Calculated properties

Crystal; Symmetry; System; Theory; Remark; Result
monoclinic yttrium niobate; -; (010) face; the study of adsorption in HSE06+D4 (starting from r²SCAN's structures); -; adsorption energy E_ads of OH calculated using HSE06 with the D4 dispersion correction 2.12 eV
KInSiSe₃; P1̄; -; r²SCAN+rVV10; -; "average QTAIM atomic volume of K 22.3 Å³; average QTAIM atomic volume of In 31.4 Å³; average QTAIM atomic volume of Si 8.4 Å³; average QTAIM atomic volume of Se 37.3 Å³"
Pd₉AlSn₂; P4/mmm; -; r2SCAN; -; "n(Pd 4d) per atom summed over filled states 9.3; centre of gravity of the occupied Pd 4d states with respect to the Fermi energy -2.70 eV; n(Al 3p) per atom summed over filled states 1.9; centre of gravity of the occupied Al 3p states with respect to the Fermi energy -3.84 eV; n(Sn 5s) per atom summed over filled states 1.4; centre of gravity of the occupied Sn 5s states with respect to the Fermi energy -7.48 eV"
K8Pd3H8; C2/m; -; r²SCAN shifted to the HSE06 gap; -; "refractive index at 589 nm at 27° to the c axis 2.48; n (E ∥ b, λ = 589 nm) 2.39; principal refractive index at 589 nm (47° from a) 2.72"
Ag₂CuSbS₄; I4̄2m; neutral missing silver atom; r²SCAN+rVV10; -; vacancy-induced change in total magnetic moment 0.00 Bohr magnetons
Ca₂IrZn₇; P4̄m2; -; r2SCAN; -; "shear elastic modulus 24.5 GPa; Young's modulus (Y) 66.2 GPa; Poisson's coefficient ν 0.35; density 6.74 g cm⁻³; bulk modulus 74.1 GPa; AU 1.5"
C13H6F5NO2; P-1; -; r²SCAN+rVV10; -; calculated minimum direct energy gap 2.88 eV
RbMoO3(IO3); Pna21; interstitial Rb; r²SCAN with HSE06 band edges; further charges may be stable; "unpaired-electron count n_unp at a net charge of +1 0.00; unpaired-electron count n_unp at a net charge of 0 1"
C2H6N8O5; P-1; -; r²SCAN+rVV10; -; "shear elastic modulus 7.0 GPa; Young's modulus (Y) 18.9 GPa; Poisson's coefficient ν 0.34; density 1.91 g cm⁻³; bulk modulus 17.1 GPa; AU 5.7"
chalcopyrite zinc germanium phosphide; I4̄2d; -; r²SCAN+SOC; -; "undoped electrical conductivity over relaxation time along the a axis at 900 K 0.0018 ×10¹⁸ per Ω m s; relaxation-time-normalized electrical conductivity of the undoped crystal parallel to the c axis at 900 K 0.0021 ×10¹⁸ per Ω m s"
TaVNi; Amm2; -; r2SCAN; -; total magnetic moment per atom 0.0 μ_B/atom
body-centered cubic Li (100) on tetragonal Ti₃Ge (110); -; -; r²SCAN+rVV10; -; "interfacial work of separation 1.66 J/m²; d_min (film–substrate) 2.47 angstrom; contact potential -0.723 eV"
hexagonal AgCoO₂ (0001) on perovskite NdGaO₃ (110); -; -; r²SCAN+rVV10; -; "interfacial work of separation 1.80 J/m²; d_min (film–substrate) 2.09 angstrom; interfacial dipole energy 0.201 eV"
BaLu₂F₈; C2/m; -; r2SCAN; -; "average QTAIM atomic volume of Ba 22.3 Å³; average QTAIM atomic volume of Lu 11.2 Å³; average QTAIM atomic volume of F 13.0 Å³"
CaPt on amorphous Al2O3; -; -; r²SCAN with HSE06 band edges; "a learned potential made the glass; doubtful"; p-SBH 4.96 eV
Ba₂UN₃; Cmme; -; r²SCAN shifted to the HSE06 gap; -; "calculated absorption onset energy minus bandgap 0.49 eV; energy at which direct absorption first reaches 10 per micrometre 1.33 eV; 589 nm absorption coefficient due to k-conserving transitions 24 per μm; ideal solar cell efficiency η (thickness L = 0.5 μm, direct absorption) 14.3 %"
FePtAl; Cmcm; -; r2SCAN; -; "NN Fe–Fe separation 2.57 angstrom; distance between the nearest platinum and aluminum atoms 2.57 angstrom"
La2IrAu3Ga4; P-4m2; -; r2SCAN; -; "absorptive part of the interband relative permittivity at 3 eV 9.6; absorptive part of the interband relative permittivity at 5 eV 7.9"
Ti₄PdHg; P4/mmm; on the lattice of Zr4PdHg; TM; -; electronic density of states near the Fermi level (within about 0.2 eV) 1.004 states/eV per atom
Tl₂HgSiF₆; C2/m; -; r²SCAN shifted to the HSE06 gap+SOC; -; "zero-frequency electronic refractive index 1.91; high-frequency dielectric constant ε∞ 3.65; real refractive index (589 nm) 2.00; static electronic birefringence 0.159; birefringence Δn at 589 nm 0.221; Abbe value 14"
FeN (iron mononitride); I4/mmm; -; r²SCAN+SOC; -; "electronic density of states near the Fermi level (within about 0.4 eV) 0.825 states/eV per atom; maximum atom-resolved spin moment 2.791 Bohr magnetons; maximum absolute site-resolved orbital moment m_orb 0.041 Bohr magnetons"
MnAu₃; I4/mmm; -; r2SCAN; -; calculated energy band gap 0.0 eV
KSiN5O2; P21/c; -; HSE12; -; calculated energy band gap 3.1 eV
LiMg2AtO6; R3; -; r2SCAN; -; "ab-plane hole mass 6.2 m_e; hole effective mass along the c axis 10 m_e"
RuI₃ (ruthenium(III) iodide); P3̄1m; two-dimensional crystal, 1 layer; r²SCAN+D3(BJ); -; "electronic density of states near the Fermi level (within about 0.2 eV) 0.547 states/eV per atom; spin polarization near EF -98.56 %; maximum atom-resolved spin moment 0.684 Bohr magnetons"
Hf₃SnO₈; P2; nitrogen-for-oxygen substitution, site 2e at 0.23 0.92 0.33, in the growth that favours it most; r²SCAN with HSE06 band edges; -; formation energy (EF = Eg/2) 2.79 eV
Y₂CuAu₃Al₄; P4̄m2; -; r2SCAN; -; "absorptive part of the interband relative permittivity at 0.5 eV 62; absorptive part of the interband relative permittivity at 0.75 eV 39; absorptive part of the interband relative permittivity at 1 eV 23; absorptive part of the interband relative permittivity at 1.25 eV 20; absorptive part of the interband relative permittivity at 1.5 eV 17; absorptive part of the interband relative permittivity at 2 eV 8.1"
TbMn6Sn6; P6/mmm; -; r2SCAN; 4f levels left out; density of states at the Fermi level with spin-orbit coupling 0.63 per eV per atom
GaAlNP; Pmn21; -; rev-vdW-DF2; -; E_f -0.5 eV/atom
Y3PTe2; P-3m1; -; r2SCAN; -; "ρph(300 K) in the ab plane 36.92 μΩ·cm; 300 K lattice-scattering resistivity along c 40.43 μΩ·cm; λ 0.380; mean free path of electrons at 300 K 5.906 nm"
Li₃Zn₂Sn₄; P6₃/mmc; -; r²SCAN, with independent particles; -; "imaginary part of the film's refractive index at 193 nm 2.01; refractive index n of the film at 193 nm 0.53"
wolframite-type scandium tantalate; -; tantalum self-interstitial; r²SCAN with HSE06 band edges; -; "(5+/4+) level relative to the valence band maximum 3.36 eV; (5+/4+) level's depth below the conduction band minimum 2.44 eV; (4+/3+) level relative to the valence band maximum 3.38 eV; (4+/3+) level's depth below the conduction band minimum 2.43 eV; (3+/2+) level relative to the valence band maximum 3.84 eV; (3+/2+) level's depth below the conduction band minimum 1.97 eV"